DFT results

1. ScZrAu4 [P4/mmm]: r2SCAN meta-GGA cell volume V 111.0 Å³, number of atoms in the cell 6, volume per atom 18.50 Å³